Computed values

We ran PBEsol on Ag₂SI₄ (I4/m, #87) and found that its lowest zone-center optical phonon frequency (negative if imaginary) is 34.11 cm⁻¹, its relative permittivity ε_r (electronic contribution, averaged over directions) is 8.164 and its long-wavelength refractive index n_∞ averaged over polarisation directions is 2.857. When Li2MgSiSe3S (P1) (on the lattice of Li2MgGeSe3S) is calculated with r²SCAN, the lowest zone-center optical phonon frequency (negative if imaginary) is 78.12 cm⁻¹, the relative permittivity ε_r (electronic contribution, averaged over directions) is 4.287 and the long-wavelength refractive index n_∞ averaged over polarisation directions is 2.071. When Ag2ZnSnTe4 (I-4) (+2.25% biaxial strain in the (001) plane) is calculated with LDA, the lowest zone-center optical phonon frequency (negative if imaginary) is 32.05 cm⁻¹. When 2H-TaSe2 (P63/mmc) (-1.6% uniaxial strain along [1-100]) is calculated with rev-vdW-DF2, the lowest zone-center optical phonon frequency (negative if imaginary) is 14.01 cm⁻¹.